Computed values

ZrN [P-62m, no. 189] by MACE-MPA-0 (machine-learned potential) -> unit cell volume 79.64 Å³, number of formula units Z 3
SrHfO3 [C2/m] by r²SCAN+D3(BJ) -> unit cell volume (20 atoms) 299.2 Å³
Cr6Ni16Si7 G phase by r2SCAN -> unit cell volume 1342 Å³, number of atoms in the cell 116, volume per atom 11.57 Å³
Ni5Pt2 [Cmmm, no. 65] by r2SCAN -> unit cell volume 338.5 Å³, number of atoms in the cell 28
AlSnSe3 [P-31m, no. 162] by LDA -> unit cell volume 245.5 Å³, number of atoms in the cell 10
Li3Sn2Cl7 [P1, no. 1] by r²SCAN+rVV10 -> unit cell volume (12 atoms) 258.6 Å³
CuAl5 [P2/m] by PBE -> unit cell volume 93.81 Å³, number of formula units Z 1
Ni2SnSb [P-6m2, no. 187] by r2SCAN -> unit cell volume (4 atoms) 67.96 Å³